Simulation summary

Within r²SCAN, ordered Ge0.125Si0.875 (space group R-3m) is found to have a crystallographic density Dx of 2.74 g/cm^3, a ΔE vs. competing phases of 4 meV per atom and a cohesive energy (E_coh) of 4.57 eV atom⁻¹.
a-SnO2–SiO2–In2O3 (60.1 mol% SnO2, 30.6 mol% SiO2, 9.3 mol% In2O3) was studied in r2SCAN+rVV10 (remark: a learned potential made the glass), where its dens. equals 5.426 g/cm^3, its tensile modulus equals 102.161 GPa, its average cation coordination equals 5.240, its mean bond distance equals 1.986 angstrom and its formation energy per atom equals -2.053 eV atom⁻¹.
Within r²SCAN, MgIn2P12N22 (space group Pm) is found to have a crystallographic density Dx of 3.19 g/cm^3, a ΔE vs. competing phases of 36 meV per atom and a cohesive energy (E_coh) of 4.64 eV atom⁻¹.
Within a learned potential, amorphous Si77Ta23 oxynitride with 37% N is found to have a dens. of 3.934 g/cm^3, a number density of 72.953 atoms/nm³ and a mean coordination of the cations of 4.224.
Within r²SCAN, SrAg2Zn (space group Pnma) (remark: elastically unstable) is found to have a crystallographic density Dx of 6.85 g/cm^3.
Within GGA-PBEsol, Hf2S (space group P63/mmc) is found to have a crystallographic density Dx of 11.42 g/cm^3, a ΔE vs. competing phases of -7 meV per atom and a D(EF) of 0.42 per eV per atom. In experiments on it, the density is 11 g/cm³ (x-ray).
Within r2SCAN+rVV10, a-HfO2–Al2O3–ZrO2–Lu2O3 (74.2 mol% HfO2, 9 mol% Al2O3, 13.5 mol% ZrO2, 3.4 mol% Lu2O3) (remark: a learned potential made the glass) is found to have a dens. of 8.179 g/cm^3, a tensile modulus of 153.419 GPa, an average cation coordination of 6.052, a mean bond distance of 2.077 angstrom and a formation energy per atom of -3.639 eV atom⁻¹.
a-La2O3–TiO2 (36.1 mol% La2O3, 63.9 mol% TiO2) was studied in r2SCAN+rVV10 (remark: a learned potential made the glass), where its mass density ρm equals 5.31 g/cm^3.
Ba2SiSb2As2 (space group Fdd2) was studied in r²SCAN, where its crystallographic density Dx equals 5.06 g/cm^3, its ΔE vs. competing phases equals 45 meV per atom and its cohesive energy (E_coh) equals 3.60 eV atom⁻¹.
a-S68Te17Ge15 was studied in r2SCAN+rVV10 (remark: a learned potential made the glass), where its dens. equals 3.134 g/cm^3, its tensile modulus equals 13.495 GPa, its mean number of nearest neighbours equals 2.320, its mean bond distance equals 2.269 angstrom and its formation energy per atom equals -0.067 eV atom⁻¹.
Within r2SCAN+rVV10, amorphous Ta77La23 oxide (remark: a learned potential made the glass) is found to have a mass density ρm of 7.41 g/cm^3.
Within r²SCAN, LiPt2Ga (space group Fm-3m) is found to have a crystallographic density Dx of 14.35 g/cm^3, a cohesive energy (E_coh) of 4.70 eV atom⁻¹ and a D(EF) of 0.512 per eV per atom.
amorphous Hf56Nb44 oxide was studied in r2SCAN+rVV10 (remark: a learned potential made the glass), where its mass density ρm equals 6.87 g/cm^3.
V2In3 (space group C2/m) was studied in r²SCAN, where its crystallographic density Dx equals 7.763 g/cm^3, its avg. NN distance rNN equals 2.685 angstrom, its a-axis length equals 10.50 angstrom, its lattice constant b equals 3.035 angstrom, its cell parameter along the c axis equals 7.388 angstrom and its cell angle beta (conventional cell) equals 125.8 degrees.
Within r²SCAN, Fe47B29Co19Ta5 metallic glass (remark: a learned potential made the glass) is found to have a dens. of 8.218 g/cm^3 and a formation energy per atom of -0.038 eV atom⁻¹.
Within r²SCAN, ErFeRu (space group Imma) is found to have a crystallographic density Dx of 10.68 g/cm^3, a ΔE vs. competing phases of 11 meV per atom and a D(EF) of 0.80 per eV per atom.